Crystal  Symmetry  System  Functional  Result
Ga<sub>4</sub>S<sub>4</sub>TeSe  Cm  lattice parameters set to Al<sub>4</sub>S<sub>4</sub>TeSe values  HSE06+D3  mean nearest-neighbor separation 2.331 angstrom; d<sub>avg</sub> (Ga site to first-shell neighbours) 2.369 angstrom
(110)-oriented Fe<sub>5</sub>Pt<sub>3</sub>PdNi surface  P4mm  5.6 Å slab  GGA-PBEsol  mean nearest-neighbor separation 2.542 angstrom; height difference between the highest and lowest nuclei in the film 3.808 angstrom; smallest interatomic separation 2.366 angstrom
Zn<sub>2</sub>In<sub>2</sub>As<sub>2</sub>SeS  Pm  applied [100]–[010] shear of +1.12%  r2SCAN meta-GGA  mean nearest-neighbor separation 2.479 angstrom; d<sub>min</sub>(Zn–first shell) 2.419 angstrom; longest Zn–X distance (X = first-shell neighbor) 2.583 angstrom
(11-20)-oriented Sc<sub>2</sub>ZrN<sub>2</sub> surface  R-3m  6.4 Å slab  r2SCAN meta-GGA  mean nearest-neighbor separation 2.109 angstrom; height difference between the highest and lowest nuclei in the film 4.881 angstrom; smallest interatomic separation 2.012 angstrom
Rh7Ga  Fm-3m  on the lattice of Co7Ga  r2SCAN meta-GGA  mean nearest-neighbor separation 2.510 angstrom; mean bond length between the Rh site and its 12 nearest neighbours 2.510 angstrom
TiNiSi-type TiPtGe  -  biaxially strained by -2.25% in the (001) plane, cell otherwise fixed  r2SCAN meta-GGA  mean nearest-neighbor separation 2.485 angstrom; d<sub>min</sub>(Pt–first shell) 2.422 angstrom; longest Pt–X distance (X = first-shell neighbor) 3.056 angstrom
MnFePd<sub>2</sub>Ni<sub>4</sub>  P4/mmm  biaxially strained by +1% in the (001) plane, cell otherwise fixed  GGA-PBEsol  mean nearest-neighbor separation 2.563 angstrom; d<sub>min</sub>(Ni–first shell) 2.553 angstrom; longest Ni–X distance (X = first-shell neighbor) 2.601 angstrom
LaScAl<sub>2</sub>O<sub>6</sub>  P4/mmm  applied [100]–[001] shear of +0.75%  r2SCAN meta-GGA  mean nearest-neighbor separation 1.997 angstrom; d<sub>min</sub>(Sc–first shell) 2.565 angstrom; longest Sc–X distance (X = first-shell neighbor) 2.621 angstrom
(100)-oriented BaPd<sub>2</sub>SnSb surface  P4/nmm  7.0 Å slab  r2SCAN meta-GGA  mean nearest-neighbor separation 2.815 angstrom; height difference between the highest and lowest nuclei in the film 4.981 angstrom; smallest interatomic separation 2.586 angstrom
Al3B2P4As  Cm  (010) surface, 5.3 Å film  HSE06 hybrid DFT  mean nearest-neighbor separation 2.090 angstrom; height difference between the highest and lowest nuclei in the film 4.325 angstrom; smallest interatomic separation 1.926 angstrom
BaPbAl<sub>4</sub>S<sub>8</sub>  P422  biaxially strained by +3% in the (100) plane, cell otherwise fixed  HSE06 hybrid DFT  mean nearest-neighbor separation 2.405 angstrom; d<sub>min</sub>(Al–first shell) 2.261 angstrom; longest Al–X distance (X = first-shell neighbor) 2.294 angstrom
ordered Sn<sub>0.5</sub>Ge<sub>2.5</sub>N<sub>4</sub>  F-43m  lattice parameters set to SnSi<sub>5</sub>N<sub>8</sub> values  HSE06 hybrid DFT  mean nearest-neighbor separation 1.862 angstrom; d<sub>avg</sub> (Ge site to first-shell neighbours) 1.896 angstrom
(010)-oriented In<sub>2</sub>Ga<sub>3</sub>N<sub>3</sub>As<sub>2</sub> surface  Cm  5.4 Å slab  r2SCAN meta-GGA  mean nearest-neighbor separation 2.056 angstrom; height difference between the highest and lowest nuclei in the film 4.904 angstrom; smallest interatomic separation 1.852 angstrom
InPbSb  R3m  on the lattice of InSnSb  r2SCAN meta-GGA  mean nearest-neighbor separation 3.012 angstrom; mean bond length between the Pb site and its 6 nearest neighbours 3.183 angstrom
AsNO  P3<sub>2</sub>  lattice parameters set to PNO values  r2SCAN meta-GGA  mean nearest-neighbor separation 1.708 angstrom; mean bond length between the As site and its 4 nearest neighbours 1.718 angstrom
Ca2ZrFeO6  Fm-3m  on the lattice of Ba2ZrFeO6  r2SCAN meta-GGA  mean nearest-neighbor separation 2.161 angstrom; mean bond length between the Ca site and its 12 nearest neighbours 2.875 angstrom
Ir<sub>4</sub>Pt<sub>5</sub>  I4/mmm  lattice parameters set to Co<sub>4</sub>Pt<sub>5</sub> values  GGA-PBEsol  mean nearest-neighbor separation 2.630 angstrom; mean bond length between the Ir site and its 12 nearest neighbours 2.650 angstrom
FeRuPt<sub>4</sub>Ni<sub>4</sub>  P4mm  biaxially strained by +1.5% in the (110) plane, cell otherwise fixed  GGA-PBEsol  mean nearest-neighbor separation 2.592 angstrom; d<sub>min</sub>(Ru–first shell) 2.696 angstrom; longest Ru–X distance (X = first-shell neighbor) 2.718 angstrom
metacinnabar (HgS)  -  applied [110]–[001] shear of +2.4%  GGA-PBEsol  mean nearest-neighbor separation 2.548 angstrom; d<sub>min</sub>(Hg–first shell) 2.548 angstrom; longest Hg–X distance (X = first-shell neighbor) 2.552 angstrom
C<sub>4</sub>O<sub>2</sub>Se<sub>4</sub>  P2<sub>1</sub>/c  biaxially strained by +1.5% in the (010) plane, cell otherwise fixed  HSE06+D3  mean nearest-neighbor separation 1.500 angstrom; d<sub>min</sub>(O–first shell) 1.201 angstrom; longest O–X distance (X = first-shell neighbor) 1.201 angstrom
Cs<sub>2</sub>CuMnI<sub>5</sub>Cl  Fmm2  up-up-down spin configuration  GGA-PBEsol  mean nearest-neighbor separation 2.774 angstrom
(110)-oriented MoRh surface  P4/mmm  9.6 Å slab  r2SCAN meta-GGA  mean nearest-neighbor separation 2.640 angstrom; height difference between the highest and lowest nuclei in the film 7.568 angstrom; smallest interatomic separation 2.589 angstrom
Ag  Im-3m  +3.6% uniaxial deformation along [001], cell otherwise fixed  r2SCAN meta-GGA  mean nearest-neighbor separation 2.864 angstrom; d<sub>min</sub>(Ag–first shell) 2.864 angstrom; longest Ag–X distance (X = first-shell neighbor) 2.864 angstrom
LaNiCuSi  P-6m2  lattice parameters set to SrNiCuSi values  r2SCAN meta-GGA  mean nearest-neighbor separation 2.544 angstrom; mean bond length between the La site and its 14 nearest neighbours 3.338 angstrom
(100)-oriented La<sub>2</sub>GeS<sub>5</sub> surface  Pbam  3.9 Å slab  r2SCAN meta-GGA  mean nearest-neighbor separation 2.611 angstrom; height difference between the highest and lowest nuclei in the film 3.040 angstrom; smallest interatomic separation 2.407 angstrom
FeAsSe  P21/c  (010) surface, 5.8 Å film  r2SCAN meta-GGA  mean nearest-neighbor separation 2.289 angstrom; height difference between the highest and lowest nuclei in the film 4.564 angstrom; smallest interatomic separation 2.264 angstrom
Mg<sub>2</sub>Pd<sub>2</sub>Sn  Immm  lattice parameters set to Mg<sub>2</sub>Pd<sub>2</sub>Ga values  r2SCAN meta-GGA  mean nearest-neighbor separation 2.628 angstrom; mean bond length between the Sn site and its 4 nearest neighbours 2.518 angstrom
SnCdSe<sub>2</sub>  P6<sub>3</sub>mc  lattice parameters set to SnZnSe<sub>2</sub> values  r²SCAN+rVV10  mean nearest-neighbor separation 2.619 angstrom; mean bond length between the Cd site and its 3 nearest neighbours 2.539 angstrom
(010)-oriented FePd<sub>2</sub>Ni<sub>6</sub> surface  C2/m  7.1 Å slab  r2SCAN meta-GGA  mean nearest-neighbor separation 2.425 angstrom; height difference between the highest and lowest nuclei in the film 5.581 angstrom; smallest interatomic separation 2.370 angstrom
LaGe  Pnma  lattice parameters set to LaSi values  GGA-PBEsol  mean nearest-neighbor separation 2.844 angstrom; mean bond length between the Ge site and its 2 nearest neighbours 2.600 angstrom
(11-20)-oriented RuPt surface  R-3m  5.4 Å slab  r2SCAN meta-GGA  mean nearest-neighbor separation 2.565 angstrom; height difference between the highest and lowest nuclei in the film 3.956 angstrom; smallest interatomic separation 2.537 angstrom
GaAl<sub>3</sub>As<sub>2</sub>PSb  Pm  biaxially strained by +1% in the (001) plane, cell otherwise fixed  HSE06 hybrid DFT  mean nearest-neighbor separation 2.463 angstrom; d<sub>min</sub>(As–first shell) 2.467 angstrom; longest As–X distance (X = first-shell neighbor) 2.527 angstrom